tetragonal SmPd2Ga2 in I4/mmm by r2SCAN meta-GGA → phonon energy at which the cumulative resistivity at 77 K reaches 50% of its total 8.9 meV
orthorhombic Rh2Cu3Zn3 in Pmmm by r2SCAN meta-GGA → phonon energy at which the cumulative resistivity at 77 K reaches 50% of its total 13 meV
tetragonal SmCuSb2 in P4/nmm by r2SCAN meta-GGA → phonon energy at which the cumulative resistivity at 77 K reaches 50% of its total 12 meV
cubic Pt7Sb in Fm-3m by r2SCAN meta-GGA → phonon energy at which the cumulative resistivity at 77 K reaches 50% of its total 6.5 meV